DFT results

formula, symmetry, theory, result
manganese ruthenium arsenide MnRuAs6, "C2/m, No. 12", r²SCAN, calculated band gap 0.0 eV
intermetallic Mg4FeRh5, "P4/mmm, No. 123", r²SCAN, density 7.67 g/cm³; energy above competing phases 3 meV/atom; cohesive energy 4.31 eV/atom; states at Fermi level 0.36 per eV per atom